Task: estimate the BLYP result for 9R-BaRuO3 (R-3m) (remark: the same as without the splitting, since it is a metal in BLYP).
Answer: maximum phonon frequency at Γ with the non-analytical term correction 594 cm-1

Q: What does RPBE give for NaCl-type LaS (remark: the same as without the splitting, since it is a metal in RPBE)?
A: The maximum phonon frequency at Γ with the non-analytical term correction is 241 cm-1.

Q: What does r2SCAN+D4 give for type-a KCuF₃ (remark: with HSE06's ε∞)?
A: The maximum phonon frequency at Γ with the non-analytical term correction is 570 cm-1.

Q: What does DFT-LDA give for corundum-type Mg₄Ta₂O₉?
A: The maximum phonon frequency at Γ with the non-analytical term correction is 819 cm-1.

Q: What does r2SCAN+U, with HSE06's ε∞ give for CuCrO2 (R-3m)?
A: The maximum phonon frequency at Γ with the non-analytical term correction is 776 cm-1.